Calculated properties

Ni3Co2Se8 (C2/m) / r²SCAN / convex hull distance ΔE_hull 26 meV per atom / crystal binding energy relative to isolated atoms 3.69 eV per atom / density of states at the Fermi energy 0.43 per eV per atom / band-structure Sommerfeld coefficient γ_band 13.1 mJ/(mol K²) / D_calc 6.67 g/cm³
trigonal Ba₃Cr₂NbO₉ (P3̄m1) / r2SCAN+U / convex hull distance ΔE_hull 46 meV per atom / density of states at the Fermi energy 0.10 per eV per atom / band-structure Sommerfeld coefficient γ_band 3.6 mJ/(mol K²) / D_calc 6.55 g/cm³